Computed values

ordered Mg0.25Cd0.75Te (space group P-43m, no. 215) by r2SCAN+rVV10 → mean linear thermal expansion (100 K) 1.9 ppm/K, mean linear thermal expansion (200 K) 4.2 ppm/K, mean linear thermal expansion (300 K) 4.8 ppm/K, mean linear thermal expansion (400 K) 5.0 ppm/K, mean linear thermal expansion (500 K) 5.1 ppm/K, mean linear thermal expansion (700 K) 5.2 ppm/K
ordered Hf0.5Ti0.5O2 (space group P-1, no. 2) by DFT-r2SCAN → mean linear thermal expansion (100 K) 1.7 ppm/K, mean linear thermal expansion (200 K) 3.9 ppm/K, mean linear thermal expansion (300 K) 5.2 ppm/K, mean linear thermal expansion (400 K) 5.8 ppm/K, mean linear thermal expansion (500 K) 6.2 ppm/K, mean linear thermal expansion (700 K) 6.6 ppm/K
Al3FeSi2 (space group Pbcn, no. 60) by DFT-r2SCAN → mean linear thermal expansion (100 K) 4.3 ppm/K, mean linear thermal expansion (200 K) 8.8 ppm/K, mean linear thermal expansion (300 K) 10.4 ppm/K, mean linear thermal expansion (400 K) 11.1 ppm/K, mean linear thermal expansion (500 K) 11.5 ppm/K, mean linear thermal expansion (700 K) 11.8 ppm/K
Al4SrO7 (space group C2/c, no. 15) by DFT-r2SCAN → mean linear thermal expansion (200 K) 2.4 ppm/K, mean linear thermal expansion (300 K) 3.5 ppm/K, mean linear thermal expansion (400 K) 4.3 ppm/K, mean linear thermal expansion (500 K) 4.8 ppm/K, mean linear thermal expansion (700 K) 5.3 ppm/K, mean linear thermal expansion (1000 K) 5.6 ppm/K